DFT results

When an amorphous solid of 64.0% SiO2, 36.0% Li2O by moles is calculated with r2SCAN+rVV10 (remark: a learned potential made the glass), the κ$_{min}$ (Cahill-Pohl, 300 K) is 1.2 W/m-K, the Cahill-Pohl minimum thermal conductivity at high temperature is 1.4 W/m-K, the longitudinal sound speed c$_{L}$ is 5.95 km/s and the transverse elastic wave velocity is 3.52 km/s. We ran r2SCAN+rVV10 on amorphous Ga–Ge–Te–Se (14 at.% Ga, 29 at.% Ge, 17 at.% Te and 40 at.% Se) (remark: a learned potential made the glass; its conductivities tend to be high) and found that its κ$_{min}$ (Cahill-Pohl, 300 K) is 0.33 W/m-K, its Cahill-Pohl minimum thermal conductivity at high temperature is 0.33 W/m-K, its longitudinal sound speed c$_{L}$ is 2.65 km/s and its transverse elastic wave velocity is 1.48 km/s.